formula	space group	theory	longitudinal speed of sound [km/s]	transverse speed of sound [km/s]	Debye temperature [K]	experimental value
InP	-	rev-vdW-DF2	4.69	2.56	284	longitudinal speed of sound 5.13 km/s, transverse speed of sound 3.08 km/s, Debye temperature 424 K (sphalerite, 200 K, calorimetric, from heat capacity at the stated temperature)
Co3Sn2S2	R-3m	revPBE	4.84	2.75	359	-
TaKO3	No. 221	RPBE	7.06	4.20	581	Debye temperature 311 K (single crystal)
CaF2	Fm-3m	r2SCAN	6.79	3.71	514	longitudinal speed of sound 6.66 km/s (fluorite, polycrystal), transverse speed of sound 3.62 km/s (fluorite), Debye temperature 474 K (from Debye-type fit to thermal expansion)